When NbVPd2 [P4/mmm] is calculated with r2SCAN meta-GGA, the R(450 nm) is 53 %, the R(550 nm) is 61 %, the R(633 nm) is 63 % and the R(650 nm) is 63 %.
When La6AsP3Se2 [C2/m, no. 12] is calculated with r2SCAN+rVV10, the occupied As 4p band center relative to the Fermi level is -2.27 eV, the electron occupation of the 3p subshell per phosphorus atom is 3.8, the occupied P 3p band center relative to the Fermi level is -2.50 eV, the electron occupation of the 4p subshell per selenium atom is 4.5 and the occupied Se 4p band center relative to the Fermi level is -4.02 eV.
We ran HSEsol on the (100) surface of AcZnAsO [P4/nmm] (6.2 Å film) and found that its computed minimum direct band gap is 1.265 eV.
When defect chalcopyrite HgGa2Se4 is calculated with r2SCAN+rVV10 shifted to the HSE06 gap, the ordinary refractive index at 589 nm is 3.10 and the refractive index for 589 nm light polarised parallel to the c-axis is 3.07.
When Sr2AlO3H [I4mm, no. 107] is calculated with DFT (PBEsol), the atomic volume is 12.7 Å^3/atom.
When RhSiTe [P21/c] is calculated with HSEsol, the computed smallest direct gap is 1.35 eV, the computed band gap with SOC is 1.00 eV, the crystal density is 7.77 g/cm^3 and the decomposition energy ΔE_d (compound minus competing phases) is 15 meV/atom.
When Sr4RhBr5 [C2/m, no. 12] is calculated with r2SCAN + SOC, the magnitude of the valence-band spin splitting is 0.00 meV, the valence-band linear Rashba/Dresselhaus spin-splitting coefficient is 0.00 eV Å, the conduction-band spin splitting is 0.00 meV and the spin-splitting coefficient α for conduction electrons is 0.00 eV Å.
We ran r2SCAN meta-GGA on SrGeTeO6 [P312, no. 149] (at 300 K) and found that its intragrain lattice thermal conductivity along a for a grain size of 100 nm is 8.3 W/m·K, its intragranular κ_lat along the b axis (grain size 100 nm) is 8.3 W/m·K and its c-axis lattice thermal conductivity of a single 100 nm grain is 3.5 W/m·K.
When V4GaGe [P4/mmm, no. 123] is calculated with r2SCAN meta-GGA, the atomic volume is 13.6 Å^3/atom.
When K2TlRh3F12 [R-3m, no. 166] is calculated with r2SCAN meta-GGA, the convex hull distance ΔE_hull is 30 meV/atom, the E_coh per atom is 3.82 eV/atom, the crystal density is 4.75 g/cm^3 and the ΔE_f with SOC is -2.112 eV/atom.
When Sc2Ru2In [Immm, no. 71] is calculated with r2SCAN meta-GGA, the plasma frequency is 3.88 eV, the root mean square (RMS) electron velocity on the Fermi surface is 4.78 ×10⁵ m/s, the resistivity–mean free path product (ρλ) is 16.6 ×10⁻¹⁶ Ω m², the lowest plasma frequency ω_p is 3.47 eV, the largest principal plasma frequency is 4.16 eV and the ρλ product along the best axis is 15.2 ×10⁻¹⁶ Ω m².
When HfSe3(001) [P21/m] on CuGaS2(110) [I-42d] is calculated with r2SCAN+rVV10 with HSE06 band edges, the valence-band edge of the film above that of the substrate is 0.480 eV and the conduction-band edge of the film above that of the substrate is -0.878 eV.
When Cd3HgSn4S4 [Cm, no. 8] (+1% uniaxial strain along [001]) is calculated with DFT (PBEsol), the wavenumber of the lowest-lying optical phonon at the Brillouin zone centre (negative if imaginary) is 25.43 cm-1.
When ZrCuGeAs [P4/nmm, no. 129] is calculated with r2SCAN + SOC (remark: The undoped crystal's own electrons and holes change the coefficient by 10 μV/K or more up to 10²¹ per cm³ at 300 K, up to 10²¹ at 600 K and up to 10²¹ at 900 K, and the second set's often at heavier doping and lower temperature too. Those values, of which some even have their sign reversed, hang on the overlap, and on giving electrons and holes the same relaxation time. r2SCAN can close a real gap), the undoped thermopower S at 900 K with relaxation time inversely proportional to the DOS is 9 μV K⁻¹.
We ran r2SCAN meta-GGA on Na3Ca3GaP4 (11-20) [P63mc, no. 186] (terminated by Na (out of NaCaP), with CaP (out of NaCaP) and NaCaGaP2 beneath, from the bulk band edges) and found that its surface electron affinity χ is 1.39 eV.
We ran r2SCAN meta-GGA on Y2Cu2Zn [Immm, no. 71] and found that its absorption cross section per particle volume (C_abs/V) for a small sphere immersed in water, 400 to 700 nm is 31 μm²/μm³ and its absorption cross section per particle volume (C_abs/V) for a small sphere immersed in water, 700 to 1350 nm is 4.2 μm²/μm³.